{"formula": "Ta3NbOs2", "sg": "Cmmm", "case": "Os-189 Mossbauer data", "xc": "r²SCAN", "isomer shift against a source of ¹⁸⁹Ir (Os) [mm/s]": -0.87}
{"formula": "OsCl4F2", "sg": "P-1", "case": "189Os Mössbauer spectrum", "xc": "r2SCAN+rVV10", "isomer shift against a source of ¹⁸⁹Ir (Os) [mm/s]": -0.42}